formula & space group & case & theory & remark & result \\
\hline
Cs10Ge4MoS16(11-2) & Cm & - & DFT-r2SCAN & - & surface formation energy 0.12 J/m2 \\
sillimanite (Al2SiO5) & - & point defect F_O, 4c (0.0, 0.25, 0.52) & r²SCAN with HSE06 band edges & - & (+1/−1) defect level above the top of the valence band 5.30 eV; (+1/−1) defect level below the bottom of the conduction band 1.77 eV \\
Hg6MgS2Se5 & R3m & - & DFT-PBEsol & - & incompressibility 53 GPa \\
V3Ir2Pt3 & Immm & - & DFT-r2SCAN & - & closest V–Ir contact distance 2.57 angstrom; closest V–Pt contact distance 2.67 angstrom; shortest Pt–Pt bond length 2.69 angstrom \\
Co2P3O10 & P-1 & - & r²SCAN+U & - & elastic constant C24 -12.2 GPa; elastic constant C25 -1.4 GPa; elastic constant C26 5.1 GPa; elastic constant C34 -8.9 GPa; elastic constant C35 11.8 GPa; elastic constant C36 -5.5 GPa \\
BaSrMo2O8 & Pm & (100)-plane biaxial strain: -1.6% & PET-OMAD-S (machine-learned potential) & - & E_strained − E_unstrained 1.008 meV atom⁻¹; direction-averaged in-plane stress σip (positive for tension) -0.567 GPa \\
Ba3Sc4O9 & R-3m & O vacancy, site 18h at 0.16 0.84 0.78, in the growth that favours it most & r²SCAN with HSE06 band edges & further charges may be stable & ΔEf(q = +2) with the Fermi energy at the VBM -6.34 eV; ΔEf(q = +1) with the Fermi energy at the VBM -3.08 eV; ΔEf(q = 0) with the Fermi energy at the VBM 0.78 eV \\
La4IrPdTe2 & P2/m & - & r²SCAN+rVV10 & - & net spin magnetic moment including spin–orbit interaction 0.29 μB per formula unit \\
indium gallium zinc oxide & R3m & vanadium replacing Ga & r²SCAN with HSE06 band edges & - & (+2/+1) defect level above the top of the valence band 1.70 eV; (+2/+1) defect level below the bottom of the conduction band 1.31 eV; (+1/0) defect level above the top of the valence band 2.66 eV \\
Mn2BiS & C2/m & - & DFT (LDA) & - & DOS near EF (about ±0.4 eV) 0.609 states/eV per atom; degree of spin polarisation around EF -36.98 %; largest on-site spin moment 4.142 Bohr magnetons \\
barium dysprosium niobate & Fm-3m & - & DFT-r2SCAN & has imaginary modes; without LO-TO splitting & maximum zone-center phonon frequency (no LO-TO splitting) 813 cm-1 \\
Pb3Zr2TiO9 & Cm & - & DFT-r2SCAN & - & electron Fröhlich coupling constant 3.45; polaronic binding energy of a conduction electron 204 meV; Fröhlich coupling constant α for holes 2.28; Eb (hole polaron) 133 meV; hole polaron effective mass 1.1 m0 \\
La2Pd5Cu2In & P4/mbm & - & DFT-r2SCAN & - & ε2 at 3 eV excluding the intraband (Drude) term 12; ε2 at 5 eV excluding the intraband (Drude) term 8.2 \\
Ni3Pt5 & P4/mmm & - & DFT-r2SCAN & - & elastic constant C11 405 GPa; elastic constant C12 145 GPa; elastic constant C13 197 GPa; elastic constant C33 306 GPa; elastic constant C44 120 GPa; elastic constant C66 79.8 GPa \\
Ba2AgBi3 & Pmm2 & - & r²SCAN+rVV10 & - & bare intraband plasma frequency ħω_p 2.50 eV; smallest principal value of unscreened ħω_p 2.10 eV; lowest plasmon energy ħω_pl 9.99 eV; opaque-surface solar absorptance α_sol 55 %; visible light transmission (VLT) through a 10 nm film 28 %; spectral extent of optical hyperbolicity 0.29 eV \\
HfAu2 & I4/mmm & - & revPBE+D3 & - & net magnetization 0.00 μ_B/atom \\